DFT results

| crystal | space group | system | method | remark | result | experimental value |
|---|---|---|---|---|---|---|
| SrSnTeO₆ | P312, trigonal | - | HSE06 | - | calculated band gap 4.60 eV | - |
| rock-salt KCl | Fm-3m | - | revPBE | - | calculated band gap 5.11 eV | band gap 8.5 eV (rock-salt, approximate) |
| Sr6P2NBr3 | C2/m | - | r2SCAN+rVV10 | - | energy offset between the first and second valence bands 0.07 eV | - |
| LiAgPb₂F₆ | R3̄, rhombohedral | - | r2SCAN | - | electron effective mass 0.92 mₑ | - |
| ordered Cd₀.₅Zn₀.₅S₀.₅Se₀.₅ | Pm, monoclinic | - | PET-OMAD-S (machine-learned potential) | - | cell volume per atom 23.4 Å^3/atom | - |
| CsHgSbTe₃ | Cmc2₁, orthorhombic | - | r2SCAN+rVV10 | - | nearest-neighbour bond length d(Hg–Te) 2.79 Å; nearest-neighbour bond length d(Sb–Te) 2.91 Å; nearest-neighbour bond length d(Cs–Te) 3.85 Å | - |
| Zr₄Fe₂N | Fd3̄m, cubic | - | r2SCAN | metallic, and in good metals electrons carry most of the heat | Pugh's ductility index (B/G) 1.94; speed of sound (longitudinal) 5.67 km/s; transverse sound velocity 3.13 km/s; mean acoustic wave velocity 3.49 km/s; θ_Debye 409 K; theoretical minimum κL 1.0 W/(m·K) | - |
| GdSbO₄ | P2₁/c, monoclinic | - | r2SCAN | - | splitting between the top valence band and the next same-spin band 0.00 eV | - |
| C40 VSi2 | P6422 | - | rMS-RPBEl | - | calculated band gap 0.00 eV | band gap 0 eV (a metal, no gap) |
| Na₂SrPbBr₆ | R3, rhombohedral | - | r2SCAN+rVV10 | - | cell volume per atom 32.6 Å^3/atom | - |
| Cs₂Li₂US₄ | C2/m, monoclinic | - | r2SCAN+rVV10 | - | ΔHf -1.69 eV/atom | - |
| LaAsP₄ | P2₁/m, monoclinic | p-type conduction | r2SCAN + SOC | The undoped crystal's own electrons and holes change the coefficient by 10 μV/K or more up to 10¹⁸ per cm³ at 300 K, up to 10¹⁹ at 600 K and up to 10²⁰ at 900 K, and the second set's often at heavier doping and lower temperature too. Those values, of which some even have their sign reversed, hang on the gap, and on giving electrons and holes the same relaxation time. r2SCAN usually makes a gap too narrow. HSE06 gives these bands a gap of 0.63 eV | S at carrier concentration 1e+18 cm⁻³ and T = 300 K 532 μV/K; S at carrier concentration 1e+19 cm⁻³ and T = 300 K 379 μV/K; S at carrier concentration 1e+20 cm⁻³ and T = 300 K 206 μV/K; S at carrier concentration 1e+21 cm⁻³ and T = 300 K 65 μV/K | - |
| Ge | - | Na interstitial defect (Naᵢ), at the allowed chemical potentials that minimize its formation energy | r2SCAN with HSE06 band edges | - | E_form at the VBM (q = +1) 1.10 eV; E_form at the VBM (q = 0) 1.86 eV | - |
| Zn₀.₇₅Si₀.₂₅O₁.₂₅ glass | - | - | r2SCAN+rVV10 | a learned potential made the glass | clamped-ion relative permittivity 3.34; εs 10.4 | - |
| Cu₂HgSiTe₃S | Cm, monoclinic | - | HSE06 | - | calculated band gap 0.92 eV | - |
| Sr₂H₃I | P3̄m1, trigonal | p-type conduction | HSE06 + SOC | - | (PF/τ)_max (300 K) 6.0 ×10¹⁰ W/(m K² s); (PF/τ)_max (600 K) 14 ×10¹⁰ W/(m K² s); (PF/τ)_max (900 K) 20 ×10¹⁰ W/(m K² s) | - |